Simulation summary

## C₁₈H₁₆FNO₂S₂ in P1̄, triclinic
r²SCAN+rVV10 results
field gradient Vzz (N): -8.08 ×10²¹ V/m²
field gradient's asymmetry (N): 0.05
quadrupole coupling size (N): 3.99 MHz
highest NQR line (N): 3.04 MHz
field gradient Vzz (F): 27.2 ×10²¹ V/m²
field gradient's asymmetry (F): 0.16

## HgSnAs2 in I-42d
MACE-MPA-0 (machine-learned potential) results
volume: 29.6 Å³ per atom